DFT results

* Mg5In6 (space group C2/m): r2SCAN unscreened Drude ħω_p 6.68 eV, minimum Drude plasma frequency over polarization directions 5.80 eV, lowest plasmon energy 11.32 eV, −ε′/ε″ (633 nm) 1.6, solar absorptance of an opaque sample 15 %, visible light transmission (VLT) through a 10 nm film 16 %
* Pt2AuIn4 (space group R-3m): r2SCAN minimum Pt–In interatomic distance 2.71 Å, minimum Pt–Au interatomic distance 2.78 Å
* ScAu4 (space group I4/m): r2SCAN volume per atom 17.7 Å³ per atom
* Na3AlF6 (space group I4/mmm): evGW0@PBEsol calculated VBM–CBM gap 10.18 eV
* Ba2Pd6GaP (space group R-3m): r2SCAN stiffness coefficient c11 137 GPa, stiffness coefficient c12 70.8 GPa, stiffness coefficient c13 75.9 GPa, stiffness coefficient c33 115 GPa, stiffness coefficient c44 22.9 GPa, stiffness coefficient c14 -9.1 GPa
* KCuTiTeSe2 (space group Cmcm): r²SCAN+rVV10 g(E_F) 0.12 per eV per atom
* Mg3HgS4 (space group P-43m): r2SCAN stiffness coefficient c11 73.7 GPa, stiffness coefficient c12 52.4 GPa, stiffness coefficient c44 28.7 GPa
* C6H15NO8 (space group P21): r²SCAN+rVV10 VB1–VB2 splitting 0.00 eV